Computed values

We ran r²SCAN, for its lowest face on hexagonal MoRe3C2 in P-6m2 and found that its γ_s is 3.51 J/m^2 and its Φ is 4.93 eV.